| Compound | Symmetry | Method | EFG tensor eigenvalue V$_{zz}$ for Br [×10²¹ V/m²] | Quadrupole asymmetry parameter for bromine | Br NQCC (absolute value) [MHz] | Highest-frequency Br NQR line [MHz] |
|---|---|---|---|---|---|---|
| Fr$_{6}$I$_{5}$Br | No. 12 | r2SCAN+rVV10 | 0.36 | 0.14 | 2.68 | 1.35 |